Computed values

Crystal  Symmetry  Case  Method  Result  measured
AuB₂LiS₅  C222₁, #20  -  DFT-r2SCAN  ρ 3.30 g/cc; energy relative to the most stable decomposition products 32 meV/atom; cohesive energy Ec 4.13 eV atom⁻¹  -
AuLaSi  P2₁3, #198  -  DFT-r2SCAN  ρ 8.49 g/cc; cohesive energy Ec 4.86 eV atom⁻¹; electronic density of states at the Fermi level N(EF) 0.266 per eV per atom  -
MnO₆Sb₂Sc  P1, #1  -  r²SCAN+rVV10  ρ 4.74 g/cc; energy relative to the most stable decomposition products 70 meV/atom; cohesive energy Ec 5.22 eV atom⁻¹  -
BaBr₆Pd  P312, #149  -  rev-vdW-DF2  ρ 4.02 g/cc  -
Zn(NH₃)CN₂  Fdd2, #43  -  r²SCAN+rVV10  ρ 2.42 g/cc; energy relative to the most stable decomposition products 24 meV/atom; cohesive energy Ec 4.11 eV atom⁻¹  -
Al₂Te₄Zn  C222₁, #20  -  DFT-r2SCAN  ρ 4.64 g/cc; energy relative to the most stable decomposition products 54 meV/atom; cohesive energy Ec 3.06 eV atom⁻¹  Al2Te4Zn (defect chalcopyrite, I-4): density 4.95 g/cm³ (structure uncertain)
BBe₂BrO₃  R32, #155  -  DFT-PBE  ρ 2.71 g/cc; energy relative to the most stable decomposition products -65 meV/atom; cohesive energy Ec 5.80 eV atom⁻¹  -
As₂SiTi₅  I4/mcm, #140  -  DFT-r2SCAN  ρ 5.64 g/cc; energy relative to the most stable decomposition products -4 meV/atom; cohesive energy Ec 5.17 eV atom⁻¹; electronic density of states at the Fermi level N(EF) 0.81 per eV per atom  -
NO₃  Fmmm, #69  spin-paired calculation  r²SCAN+D4  ρ 1.68 g/cc  -
Bi₂ClGdO₄  P4/mmm, #123  -  DFT-r2SCAN  ρ 8.23 g/cc; energy relative to the most stable decomposition products -90 meV/atom; cohesive energy Ec 4.85 eV atom⁻¹  -
Se2S  C2  -  r²SCAN+rVV10  ρ 4.04 g/cc; energy relative to the most stable decomposition products 35 meV/atom; cohesive energy Ec 2.79 eV atom⁻¹  -
GeSi₃Te₆  R3̄m, #166  -  DFT-PBE  ρ 2.79 g/cc; energy relative to the most stable decomposition products 20 meV/atom; cohesive energy Ec 3.23 eV atom⁻¹  -
As₂Li₂Si  P2₁2₁2₁, #19  -  r²SCAN+rVV10  ρ 3.36 g/cc; energy relative to the most stable decomposition products -8 meV/atom; cohesive energy Ec 3.37 eV atom⁻¹  -
CoNbTe₂  P2₁/c, #14  -  r²SCAN+rVV10  ρ 7.42 g/cc; energy relative to the most stable decomposition products 76 meV/atom; cohesive energy Ec 4.57 eV atom⁻¹; electronic density of states at the Fermi level N(EF) 0.47 per eV per atom  -
LiScS2  R-3m  -  r²SCAN+rVV10  ρ 2.72 g/cc; energy relative to the most stable decomposition products -90 meV/atom; cohesive energy Ec 5.04 eV atom⁻¹  -
BN  P6̄m2, #187  -  DFT-r2SCAN  ρ 0.99 g/cc; cohesive energy Ec 6.66 eV atom⁻¹; electronic density of states at the Fermi level N(EF) 0.029 per eV per atom  BN (phase not stated): density 2.25 g/cm³ (ceramic, 0 to 5% porosity), cohesive energy 6.68 eV per atom (tetrahedrally bonded form)
F₆KTi₂  P4/nmm, #129  -  r²SCAN+U  ρ 3.01 g/cc; energy relative to the most stable decomposition products 41 meV/atom  -
OSeZr  P4/nmm, #129  -  r²SCAN+rVV10  ρ 6.92 g/cc; energy relative to the most stable decomposition products 20 meV/atom; cohesive energy Ec 6.51 eV atom⁻¹  -
AgCs₃Te₂  R3̄c, #167  -  DFT-r2SCAN  ρ 3.93 g/cc; cohesive energy Ec 2.58 eV atom⁻¹  -
GeS₂Sn  Pmc2₁, #26  -  r²SCAN+rVV10  ρ 4.68 g/cc; energy relative to the most stable decomposition products 20 meV/atom; cohesive energy Ec 3.81 eV atom⁻¹  -
PSiTl  P3̄m1, #164  -  optB86b-vdW  ρ 6.47 g/cc; electronic density of states at the Fermi level N(EF) 0.258 per eV per atom  -
cubic antiperovskite CMgNi₃  -  -  DFT-PBEsol  ρ 6.57 g/cc; electronic density of states at the Fermi level N(EF) 1.07 per eV per atom  -
DyInNi₄  F4̄3m, #216  -  DFT-PBE  ρ 9.69 g/cc; energy relative to the most stable decomposition products -41 meV/atom; electronic density of states at the Fermi level N(EF) 0.76 per eV per atom  -
Sc3NiSi6  Immm  no spin  DFT-r2SCAN  ρ 3.72 g/cc; cohesive energy Ec 5.10 eV atom⁻¹; electronic density of states at the Fermi level N(EF) 0.24 per eV per atom  -
Li5Fe3O8  C2/m  -  r²SCAN+U  ρ 3.95 g/cc; energy relative to the most stable decomposition products 27 meV/atom  -
Mg2B2O5  P-1  -  DFT-r2SCAN  ρ 2.92 g/cc; energy relative to the most stable decomposition products -21 meV/atom; cohesive energy Ec 6.18 eV atom⁻¹  density 2.92 g/cm³ (triclinic)
Fe₂Ge₂Lu  Pbcm, #57  -  DFT-r2SCAN  ρ 9.40 g/cc; energy relative to the most stable decomposition products 75 meV/atom; cohesive energy Ec 4.63 eV atom⁻¹; electronic density of states at the Fermi level N(EF) 0.04 per eV per atom  -
NNaO₄Ta₂  Cmmm, #65  -  r²SCAN+rVV10  ρ 7.75 g/cc; cohesive energy Ec 6.81 eV atom⁻¹  -
PdPt₂Sn₃Zr₃  P3m1, #156  -  r²SCAN+rVV10  ρ 9.74 g/cc; energy relative to the most stable decomposition products 0 meV/atom; cohesive energy Ec 6.06 eV atom⁻¹  -
BeCuLi₅O₁₁  Cm, #8  -  DFT-PBE  ρ 2.80 g/cc; energy relative to the most stable decomposition products 71 meV/atom; cohesive energy Ec 3.88 eV atom⁻¹; electronic density of states at the Fermi level N(EF) 0.28 per eV per atom  -
F₆Ga₂Ti  R3m, #160  -  DFT-PBEsol  ρ 2.80 g/cc  -
neighborite (F₃MgNa)  -  -  r²SCAN+rVV10  ρ 3.16 g/cc; energy relative to the most stable decomposition products -26 meV/atom; cohesive energy Ec 4.67 eV atom⁻¹  density 3.06 g/cm³ (orthorhombic perovskite (neighborite))